crystal	space group	theory	modulus of elasticity in shear [GPa]	modulus of elasticity [GPa]	Poisson's ratio	density [g cm⁻³]	bulk modulus B [GPa]	elastic anisotropy (universal index)
Zn2FeV3O8	No. 166	r2SCAN+U	69.4	185	0.33	5.20	187	0.33